CeNiSi2 (space group Cmcm) was studied in DFT (PBE), where its volume of the conventional unit cell (Z = 4) equals 271.7 Å³. hexagonal AlB2 (space group P6/mmm, hexagonal) was studied in hybrid DFT (HSE06), where its volume of the conventional unit cell equals 25.33 Å³ and its number of atoms in the cell equals 3.